Compound, Space group, Theory, Result
Sn2Si2O7, P-1, r²SCAN, unit cell volume (44 atoms) 552.6 Å³; volume per atom 12.56 Å³
BaCaS2O8, R-3, r²SCAN, unit cell volume (hexagonal axes) 500.9 Å³; number of formula units Z 3
Al2PSb, #115, PET-MAD-S 1.6+D3(BJ) (machine-learned potential), unit cell volume 97.38 Å³; number of formula units Z 1
Al15C8Mn2, #13, r²SCAN, unit cell volume 626.0 Å³; number of atoms in the cell 50
As2BaGe, #122, r2SCAN+D3(BJ)-ATM, unit cell volume (Z = 4) 448.2 Å³
La2LuO4Te2Y, #38, r2SCAN+rVV10, unit cell volume (Z = 2) 404.6 Å³; volume per atom 20.23 Å³
MgZn3O4, Amm2, PET-OMat-S+D3(BJ) (machine-learned potential), unit cell volume (16 atoms) 202.0 Å³
N2SeTh2, #164, r²SCAN, unit cell volume (Z = 1) 101.8 Å³
VNbMo2, P2/m, revPBE, unit cell volume (4 atoms) 63.95 Å³; volume per atom 15.99 Å³
RhSi, #14, r2SCAN+D4, unit cell volume 104.1 Å³; number of formula units Z 4
Al4Ba2InZn3, #115, r²SCAN, unit cell volume (Z = 1) 233.2 Å³
Br2CuO2Pb2, #11, r2SCAN+rVV10, unit cell volume 297.4 Å³; number of atoms in the cell 14
CdHgMgS4Zn, #6, BEEF-vdW, unit cell volume 194.7 Å³; number of formula units Z 1
Al2Ni, #164, GGA-PBEsol, unit cell volume (Z = 1) 40.55 Å³; volume per atom 13.52 Å³
CSi11, #25, PET-MAD-S 1.6 (machine-learned potential), unit cell volume 218.6 Å³; number of atoms in the cell 12
GeNi9V2, #123, r²SCAN, unit cell volume (12 atoms) 131.5 Å³